With r²SCAN+rVV10, we obtain for triclinic Sn3In4O12 [P-1, triclinic] (NSP calculation) a V/N of 12 Å3/atom.
With r²SCAN, we obtain for filled skutterudite Pt4BaGe12 a DOS at the Fermi level (SOC included) of 0.48 per eV per atom.
Calculations on CuFeAlO4 [C2221] with HSE06 yield a calculated direct gap E_g^dir of 3.28 eV.
Calculations on a missing strontium atom in rhombohedral Sr4Se3S [R-3m, rhombohedral] (crystallographic site 6c, frac. coords. [0, 0, 0.13]) with r²SCAN+rVV10 with HSE06 band edges yield an unpaired electron count at charge -1 of 1 and an unpaired electron count at charge -2 of 0.00.
With r²SCAN+rVV10, we obtain for tetragonal HgLi2GeSe4 [I-42m, tetragonal] (300 K) a frequency at 50% cumulative lattice thermal conductivity of 30 1/cm and a frequency at 90% cumulative lattice thermal conductivity of 99 1/cm.
Calculations on tetragonal Pt2YSr [P4/mmm, tetragonal] with r²SCAN yield an Y–Pt nearest-neighbor distance of 2.95 Å and a Sr–Pt nearest-neighbor distance of 3.27 Å.
With r²SCAN+rVV10 with HSE06 band edges, we obtain for substitutional carbon on the bismuth site in orthorhombic BiMgSr2Sb [Cmc21, orthorhombic] (remark: further charges may be stable) a zero-phonon line (ZPL) for electron capture at q = 0 of 0.83 eV, a Franck-Condon shift d_FC for capture of an electron by a center of charge 0 of 0.39 eV, a ⟨ħω⟩ (e⁻ capture, initial q = 0) of 16 meV, a lower bound on the electron–phonon coupling strength (Huang–Rhys S) for electron capture at defect charge 0 of 24.0, a classical energy barrier to non-radiative electron capture by the defect in charge state 0 of 0.13 eV and a luminescence band maximum for radiative capture of an electron by the defect with charge 0 of 0.44 eV.
Calculations on monoclinic HgPb2O2Br2 [C2/m, monoclinic] with r²SCAN+rVV10 yield an average electron effective mass of 0.53 mₑ.